First-principles data

PBEsol predicts that Al3BP3As in Pmm2 has a cell volume of 297.7 Å³, a number of formula units Z of 2 and a volume per atom of 18.60 Å³.
PET-OMat-S (machine-learned potential) gives Sc3RhNi2Ge3 in Amm2 a cell volume (18 atoms) of 287.3 Å³.
PBEsol predicts that cubic BaSnO3 has a unit-cell volume of 70.03 Å³ and a number of atoms in the cell of 5.
r²SCAN gives Ca2Ir2Cd in Immm a volume of the conventional unit cell (Z = 2) of 217.8 Å³.
PET-OMat-S (machine-learned potential) predicts that rock-salt SnP has a cell volume V of 175.4 Å³ and a number of atoms in the cell of 8.
r2SCAN+U gives Ca6Co3RuO12 in R32 a conventional cell volume (hexagonal axes, Z = 3) of 749.1 Å³.
HISS gives BaSrMg in F-43m a cell volume V (Z = 4) of 657.9 Å³.
PBEsol gives CaRh2P2 in I4/mmm a volume of the unit cell (10 atoms) of 153.0 Å³.
rVV10 predicts that Mg3PtAl3Si2 in P-62m has a unit cell volume of 158.3 Å³, a number of atoms in the cell of 9 and a volume per atom of 17.58 Å³.
vdW-DF2 predicts that RbBiRu2O6 in P4/mmm has a unit cell volume of 136.1 Å³ and a number of formula units Z of 1.
r²SCAN predicts that LaMgAu4Ga2 in R-3m has a cell volume V (hexagonal axes, Z = 3) of 475.2 Å³.
MACE-MPA-0 (machine-learned potential) predicts that Rb2AgRhF6 in Fm-3m has a unit cell volume (Z = 4) of 692.6 Å³ and a volume per atom of 17.32 Å³.
SCAN predicts that layered perovskite La2Ti2O7 in P21 has a cell volume V of 556.6 Å³, a number of atoms in the cell of 44 and a volume per atom of 12.65 Å³.
r²SCAN gives Cu3Au-type Ag3Au a unit cell volume of 69.28 Å³ and a number of formula units Z of 1.
LDA predicts that TiTaNbC3 in P4mm has a unit-cell volume of 126.0 Å³, a number of atoms in the cell of 12 and a volume per atom of 10.50 Å³.
r2SCAN+D3(BJ) gives CuSn2As3 in Cc a volume of the unit cell (Z = 4) of 603.6 Å³.
MACE-MPA-0 (machine-learned potential) gives TiAl in R-3m a cell volume V (hexagonal axes, Z = 3) of 99.82 Å³ and a volume per atom of 16.64 Å³.
bond-order (force field) gives Cd3SeTe2 in P3m1 a conventional cell volume of 190.5 Å³, a number of atoms in the cell of 6 and a volume per atom of 31.74 Å³.
r²SCAN predicts that Ni4PdAu in F-43m has a unit cell volume (24 atoms) of 297.4 Å³.
r²SCAN predicts that NbW3Ni4Ge4 in Pm has a unit cell volume (12 atoms) of 163.0 Å³.
PET-MAD-S 1.6 (machine-learned potential) gives MgAlSiN3 in P21 a unit cell volume of 126.7 Å³, a number of atoms in the cell of 12 and a volume per atom of 10.55 Å³.
r²SCAN predicts that CaCuAg2Al2 in Cmmm has a cell volume of 221.2 Å³ and a number of formula units Z of 2.
MACE-MPA-0 (machine-learned potential) predicts that V4Pd4AgAu3 in C2 has a cell volume of 371.4 Å³ and a number of atoms in the cell of 24.
optB88-vdW predicts that Si4GeC2Sn in Pm has a unit cell volume of 136.8 Å³, a number of atoms in the cell of 8 and a volume per atom of 17.10 Å³.
r2SCAN+SOC gives ScTiCu in P4/nmm a unit cell volume of 104.2 Å³ and a number of formula units Z of 2.
r²SCAN gives Ta3W2SiB2 in I4cm a unit cell volume (Z = 4) of 426.2 Å³.
r²SCAN predicts that AlS in Pnnm has a cell volume V (Z = 12) of 570.5 Å³ and a volume per atom of 23.77 Å³.
r²SCAN predicts that Cs2HgS2 in I4/mmm has a volume of the unit cell (10 atoms) of 435.2 Å³ and a volume per atom of 43.52 Å³.
r²SCAN gives AgSn2SbTe4 in R-3m a cell volume (hexagonal axes) of 731.5 Å³ and a number of atoms in the cell of 24.
r²SCAN gives KHg4 in Cmcm a volume of the unit cell (Z = 4) of 610.6 Å³.
r2SCAN+rVV10 gives CsBe4As3 in P4/mmm a cell volume V (8 atoms) of 148.4 Å³.
r2SCAN+U predicts that FeSbO4 in I-4m2 has a volume of the unit cell of 148.9 Å³ and a number of atoms in the cell of 12.